r2SCAN meta-GGA predicts that Ca4PtCu (C2/c) has an unscreened free-electron (Drude) plasma energy of 3.02 eV, a lowest unscreened intraband plasma energy over electric-field directions of 2.56 eV, a first (lowest) plasmon energy of 9.28 eV, a −Re(ε)/Im(ε) at a wavelength of 633 nm of 1.3, a total solar absorptance of an opaque surface of 32 % and a luminous transmittance of a 10 nm thick film of 52 %. r2SCAN meta-GGA gives hexagonal Ga2 Mg3 Pt1 Y3 (P-62m, hexagonal) an unscreened free-electron (Drude) plasma energy of 3.32 eV, a lowest unscreened intraband plasma energy over electric-field directions of 2.56 eV, a first (lowest) plasmon energy of 12.97 eV, a −Re(ε)/Im(ε) at a wavelength of 633 nm of 0.15, a total solar absorptance of an opaque surface of 42 % and a luminous transmittance of a 10 nm thick film of 24 %. r2SCAN meta-GGA gives triclinic Ni1 Zr4 (P-1, triclinic) an unscreened free-electron (Drude) plasma energy of 2.31 eV, a lowest unscreened intraband plasma energy over electric-field directions of 1.95 eV, a first (lowest) plasmon energy of 16.34 eV, a −Re(ε)/Im(ε) at a wavelength of 633 nm of 0.18, a total solar absorptance of an opaque surface of 37 % and a luminous transmittance of a 10 nm thick film of 19 %. r2SCAN meta-GGA predicts that tetragonal Al1 Cu2 In1 Pt2 Zr2 (P-4m2, tetragonal) has an unscreened free-electron (Drude) plasma energy of 2.92 eV, a lowest unscreened intraband plasma energy over electric-field directions of 2.83 eV, a first (lowest) plasmon energy of 14.18 eV, a total solar absorptance of an opaque surface of 49 %, a luminous transmittance of a 10 nm thick film of 30 % and a spectral width of the hyperbolic regime of 0.00 eV.